Simulation summary

compound & symmetry & theory & result \\
\hline
monoclinic double perovskite TaGdSr$_2$O$_6$ & - & r2SCAN & shortest Ta–O bond length 2.00 Å; shortest Gd–O bond length 2.28 Å; shortest Sr–O bond length 2.51 Å \\
C$_6$H$_{10}$S & C2/c & r2SCAN+rVV10 & shortest C–H bond length 1.08 Å; shortest C–S bond length 1.83 Å \\
Pr4Si2O7Se3 & I41/amd & r2SCAN & shortest Si–O bond length 1.63 Å; shortest Pr–O bond length 2.41 Å; shortest Pr–Se bond length 2.97 Å \\
TlWOCl4 & C2/m & r2SCAN+U+rVV10 & shortest W–O bond length 1.89 Å; shortest W–Cl bond length 2.37 Å; shortest Tl–Cl bond length 3.20 Å \\
CaCuCo2F8 & Cmmm & r2SCAN+U & shortest Cu–F bond length 1.95 Å; shortest Co–F bond length 2.02 Å; shortest Ca–F bond length 2.23 Å \\
Pd$_2$Rh$_2$Ti$_3$ & C2/m & r2SCAN & shortest Ti–Rh bond length 2.56 Å; shortest Ti–Pd bond length 2.59 Å \\
Pu$_2$O$_2$BrCl & P4mm & r2SCAN+rVV10 & shortest Pu–O bond length 2.32 Å; shortest Pu–Cl bond length 3.10 Å; shortest Pu–Br bond length 3.20 Å \\
In$_2$Ag$_9$Sr$_3$ & Immm & r2SCAN & d$_{NN}$(Ag–Ag) 2.79 Å; shortest Ag–In bond length 2.85 Å; shortest Sr–Ag bond length 3.29 Å \\
HgLiRb$_2$Br$_5$ & Cmc2$_1$ & r2SCAN+rVV10 & shortest Li–Br bond length 2.44 Å; shortest Hg–Br bond length 2.64 Å; shortest Rb–Br bond length 3.32 Å \\
AlIr$_2$HfCa & I$\bar{4}$m2 & r2SCAN & d$_{NN}$(Ir–Ir) 2.56 Å; shortest Hf–Ir bond length 2.61 Å; shortest Ir–Al bond length 2.61 Å; shortest Ca–Ir bond length 3.23 Å \\
PuY$_2$TlO$_8$ & Cmmm & r2SCAN & shortest Pu–O bond length 2.00 Å; shortest Tl–O bond length 2.03 Å; shortest Y–O bond length 2.25 Å \\
C$_{26}$H$_{18}$Mn$_4$N$_{20}$O$_{10}$ & P$\bar{1}$ & r2SCAN+rVV10 & shortest O–H bond length 0.97 Å; shortest C–H bond length 1.08 Å; d$_{NN}$(N–N) 1.15 Å; shortest C–O bond length 1.26 Å; d$_{NN}$(C–C) 1.36 Å; shortest C–N bond length 1.36 Å \\
AlTe & C2/m & r2SCAN+rVV10 & d$_{NN}$(Al–Al) 2.55 Å; shortest Al–Te bond length 2.68 Å \\
MnK$_4$F$_6$ & R$\bar{3}$c & r2SCAN+U & shortest Mn–F bond length 2.13 Å; shortest K–F bond length 2.58 Å \\
PbCsSbBr$_6$ & P312 & r2SCAN+rVV10 & shortest Sb–Br bond length 2.82 Å; shortest Pb–Br bond length 3.02 Å; shortest Cs–Br bond length 3.55 Å \\
Ni$_7$Ta$_3$ & P$\bar{1}$ & r2SCAN & d$_{NN}$(Ni–Ni) 2.35 Å; shortest Ta–Ni bond length 2.51 Å \\
NpHS & P$\bar{6}$m2 & r2SCAN & shortest Np–H bond length 2.24 Å; shortest Np–S bond length 2.95 Å \\
TlAsBr$_3$ & C2/m & r2SCAN+rVV10 & shortest As–Br bond length 2.37 Å; shortest Tl–Br bond length 3.15 Å \\
FeHf$_3$ & Immm & r2SCAN & shortest Hf–Fe bond length 2.62 Å \\
ZnCO$_3$ & Pnma & r2SCAN & shortest C–O bond length 1.28 Å; shortest Zn–O bond length 2.07 Å \\
Zn$_6$PtRhSr$_2$ & Fm$\bar{3}$m & r2SCAN & shortest Rh–Zn bond length 2.38 Å; shortest Pt–Zn bond length 2.43 Å; shortest Sr–Zn bond length 3.40 Å \\
Pt$_7$Rh$_4$Ta & P$\bar{1}$ & r2SCAN & shortest Rh–Pt bond length 2.72 Å; shortest Ta–Pt bond length 2.72 Å; d$_{NN}$(Pt–Pt) 2.73 Å \\
Rb2Pb(SeO4)2 & R-3m & r2SCAN & shortest Se–O bond length 1.63 Å; shortest Pb–O bond length 2.66 Å; shortest Rb–O bond length 2.73 Å \\
PtCuRbSe$_3$ & P2$_1$/m & r2SCAN+rVV10 & shortest Cu–Se bond length 2.45 Å; shortest Pt–Se bond length 2.50 Å; shortest Rb–Se bond length 3.41 Å \\